Compound & Symmetry & Theory & Result \\
\hline
C49 HfSi2 & Cmcm & GGA-PBEsol & unit-cell volume 190.3 Å³; number of atoms in the cell 12; volume per atom 15.86 Å³ \\
Ti4GaC3 & P63/mmc & r2SCAN meta-GGA & cell volume (Z = 2) 190.4 Å³ \\
Br & I4/m & HSE06+D3 & unit cell volume 651.6 Å³; number of atoms in the cell 16 \\
TiSn$_{2}$O$_{6}$ & No. 136 & r2SCAN meta-GGA & unit-cell volume (18 atoms) 207.9 Å³ \\
K$_{3}$RuO$_{4}$ & No. 2 & r2SCAN meta-GGA & cell volume V 273.0 Å³; number of atoms in the cell 16 \\
Pt$_{3}$Cd$_{2}$ & No. 12 & DFT-LDA & unit cell volume 160.3 Å³; number of formula units Z 2; volume per atom 16.03 Å³ \\
Sm$_{6}$MoO$_{12}$ & No. 148 & HSE06 hybrid DFT & cell volume (hexagonal axes, Z = 3) 822.5 Å³ \\
CdHg2ZnS4 & R3m & GGA-PBEsol & volume of the unit cell (hexagonal axes) 565.8 Å³; number of formula units Z 3 \\